Formula	Functional	Remark	Result
glassy Sn0.6Mg0.24Ge0.16Ox	r2SCAN+rVV10	a learned potential made the glass	mean Born charge (Ge) 3.51 e; mean Born charge (Mg) 2.17 e; mean Born charge (O) -1.98 e; mean Born charge (Sn) 4.00 e
glassy In0.62Hf0.3Sn0.08Ox	r2SCAN+rVV10	a learned potential made the glass	mean Born charge (Hf) 4.89 e; mean Born charge (In) 3.33 e; mean Born charge (O) -2.29 e; mean Born charge (Sn) 4.06 e